DFT results

Formula  Space group  Case  Theory  Remark  Result
Ca₂Au₁₂Zn₅  #166  -  DFT-r2SCAN  -  bare Drude plasma energy 5.23 eV; minimum unscreened ħω_p over polarizations 4.96 eV; −ε1/ε2 at 633 nm 1.8; αs (opaque sample) 22 %; visible light transmittance of a 10 nm film 38 %; hyperbolic spectral bandwidth Δ(ħω) 0.00 eV
CaLaPd4In2  P-6m2  -  DFT-r2SCAN  -  bare Drude plasma energy 4.92 eV; minimum unscreened ħω_p over polarizations 3.87 eV; lowest plasmon excitation energy 10.79 eV; −ε1/ε2 at 633 nm 0.76; αs (opaque sample) 37 %; visible light transmittance of a 10 nm film 46 %
Sc₂AgIn₃  #25  -  DFT-r2SCAN  -  Im ε_inter at ħω = 3 eV 18; Im ε_inter at ħω = 5 eV 7.3
Zn₂Ga₅  #15  -  DFT-r2SCAN  -  N_3d(EF) of Zn in states/(eV·Zn atom) 0.011; N_4s(EF) of Ga in states/(eV·Ga atom) 0.10; N_4p(EF) of Ga in states/(eV·Ga atom) 0.26
PbMg₂O₄  #227  -  DFT-HSE06  -  calculated band gap 2.12 eV
cadmium sulfide (100) [F4̄3m]/AlInP₂(001) [P4̄m2] [zincblende (100)], fit 4  -  -  r2SCAN+rVV10 with dielectric-dependent hybrid r2SCAN band edges  not checked against measurements  VBM of CdS relative to AlInP₂ -0.82 eV; CBM of CdS relative to AlInP₂ -0.59 eV
Ti₆NiPt₅  #12  -  DFT-r2SCAN  -  electronic DOS at the Fermi energy 0.64 per eV per atom
amorphous hafnium magnesium aluminum oxide (Mg/(Hf+Mg+Al) = 0.18, Al/(Hf+Mg+Al) = 0.17)  -  -  r2SCAN+rVV10  a learned potential made the glass  mass density (ρ) 7.85 g cm⁻³
wurtzite aluminum nitride  -  Ca(Al)-V(Al) associate  DFT-HSE06  Ca_Al–v_Al(+2) can rearrange into a lower defect; the host may rearrange around Ca_Al–v_Al(+2); Ca_Al–v_Al(+1) can rearrange into a lower defect; the host may rearrange around Ca_Al–v_Al(+1); Ca_Al–v_Al can rearrange into a lower defect  E(+2/+1) - E_VBM 0.69 eV; E_CBM - E(+2/+1) 4.91 eV
CuAu(101) on ZrSiO4(101) (zircon structure)  -  -  r2SCAN+rVV10  this method failed a lab check: a work of adhesion's change between two substrates  separation work 0.94 J m⁻²; Wad (capped at 2γ_metal) 0.94 J m⁻²; equilibrium contact angle 109 degrees
Li₅AgI₆  #157  -  DFT-PBEsol  -  conduction-band effective mass 0.33 m_0
C₁₀H₁₄Cl₂CoN₂O₂  #2  -  r2SCAN+rVV10  -  ratio of bulk to shear moduli (K/G) 2.12; longitudinal elastic wave velocity (vl) 4.28 km/s; vt 2.30 km/s; mean sound speed 2.57 km/s; Debye temperature θD 360 K; κL,min 1.1 W m⁻¹ K⁻¹